Computed values

DFT-r2SCAN gives Li4O3 [P63mc, hexagonal] a density of 2.16 g/cm³, an energy above competing phases of 66 meV/atom and a cohesive energy of 3.78 eV/atom.
DFT-r2SCAN predicts that Zr4Co2In5 intermetallic [P2/m, monoclinic] has a density of 7.86 g/cm³, an energy above competing phases of -8 meV/atom, a cohesive energy of 4.42 eV/atom and a states at Fermi level of 0.34 per eV per atom.
r2SCAN+U predicts that LaFe2O5 [Pbam] has a density of 5.60 g/cm³ and a states at Fermi level of 0.183 per eV per atom.
DFT-r2SCAN predicts that Mo [Cccm] has a density of 9.941 g/cm³, a mean distance to the nearest neighbour of 2.671 Å, a lattice constant a of 2.688 Å, a lattice constant b of 5.190 Å, a lattice constant c of 13.79 Å and a mean distance from the Mo site to its 10 nearest neighbours of 2.788 Å. Experimentally, Mo (cubic, Im-3m) has a density of 10.2 g/cm³.
r2SCAN+U predicts that Ca4ZnFe3Si8O24 [P2] has a density of 3.69 g/cm³.
DFT-r2SCAN predicts that HgZn3O4 (mercury zinc oxide) [P-4m2, tetragonal] has a density of 7.338 g/cm³, a mean distance to the nearest neighbour of 2.005 Å, a lattice constant a of 3.270 Å, a lattice constant c of 9.753 Å and a mean distance from the Hg site to its 4 nearest neighbours of 2.267 Å.
r2SCAN+rVV10 gives Si0.5Al0.24B0.17Mg0.09O1.705 glass (remark: a learned potential made the glass) a density of 2.499 g/cm³, a Young's modulus of 83.627 GPa, a mean coordination of the cations of 4.022, a mean bond length of 1.680 Å and a formation energy of -2.932 eV/atom.
DFT-r2SCAN gives ZnBe2S3 (zinc beryllium sulfide) [Imm2, orthorhombic] a density of 3.11 g/cm³, an energy above competing phases of 17 meV/atom and a cohesive energy of 4.11 eV/atom.
DFT-r2SCAN gives Sn3Ge [P-4m2] a density of 5.55 g/cm³, an energy above competing phases of 40 meV/atom, a cohesive energy of 3.38 eV/atom and a states at Fermi level of 0.04 per eV per atom.
r2SCAN+rVV10 predicts that CuGa3Se5 [C222] has a density of 5.31 g/cm³, an energy above competing phases of 90 meV/atom and a cohesive energy of 3.52 eV/atom.
DFT-r2SCAN gives Fe2BaGeSe6 [P32, trigonal] a density of 4.99 g/cm³, an energy above competing phases of 33 meV/atom and a cohesive energy of 3.83 eV/atom.
DFT-r2SCAN predicts that La3O3Se [R-3, rhombohedral] has a density of 5.88 g/cm³, an energy above competing phases of 24 meV/atom and a cohesive energy of 6.54 eV/atom.
r2SCAN+rVV10 predicts that Sb2O2ClF [Pc] has a density of 4.59 g/cm³ and a cohesive energy of 3.82 eV/atom.
DFT-r2SCAN gives wurtzite-derived beryllium silicon nitride a density of 3.24 g/cm³, an energy above competing phases of -145 meV/atom and a cohesive energy of 5.90 eV/atom. In the lab, it shows a density of 3.24 g/cm³ (298 K, X-ray).
r2SCAN+rVV10 predicts that BeCdSn2P4 [I-4] has a density of 4.49 g/cm³, an energy above competing phases of 23 meV/atom and a cohesive energy of 3.49 eV/atom.
r2SCAN+rVV10 gives amorphous Ge40Se39S21 (remark: a learned potential made the glass) a density of 4.068 g/cm³, a Young's modulus of 23.244 GPa, a mean coordination of 2.770, a mean bond length of 2.365 Å and a formation energy of -0.199 eV/atom.
rVV10 predicts that In2Sb4N3P3 [P3m1, trigonal] has a density of 5.091 g/cm³, a mean distance to the nearest neighbour of 2.417 Å, a lattice constant a of 3.837 Å, a lattice constant c of 21.78 Å and a mean distance from the In site to its first shell of neighbours of 2.463 Å.
DFT-PBEsol gives La2CoCuGe2 (lanthanum cobalt copper germanide) [P-6m2, hexagonal] a density of 7.253 g/cm³, a mean distance to the nearest neighbour of 2.629 Å, a lattice constant a of 4.112 Å, a lattice constant c of 8.531 Å and a mean distance from the Co site to its 3 nearest neighbours of 2.374 Å.
rev-vdW-DF2 gives Ba2Zn intermetallic [I4/mmm, tetragonal] a density of 4.54 g/cm³, an energy above competing phases of -11 meV/atom and a states at Fermi level of 1.16 per eV per atom.
DFT-r2SCAN predicts that MgVO2 (magnesium vanadium oxide) [R-3m, rhombohedral] has a density of 4.67 g/cm³, an energy above competing phases of 17 meV/atom and a cohesive energy of 5.62 eV/atom.
r2SCAN+rVV10 predicts that Sr4InN [Cmcm] (remark: elastically unstable) has a density of 4.06 g/cm³.
DFT-r2SCAN gives Cu2HgTiS4 (copper mercury titanium sulfide) [P-42m, tetragonal] a density of 4.61 g/cm³, an energy above competing phases of 12 meV/atom and a cohesive energy of 3.83 eV/atom.
r2SCAN+U gives K3Ni5O10 (potassium nickel oxide) [Cm, monoclinic] a density of 4.32 g/cm³ and an energy above competing phases of 1 meV/atom.
r2SCAN+rVV10 predicts that LaSnO (lanthanum tin oxide) [P4/nmm, tetragonal] has a density of 6.55 g/cm³, an energy above competing phases of -52 meV/atom, a cohesive energy of 5.92 eV/atom and a states at Fermi level of 0.20 per eV per atom.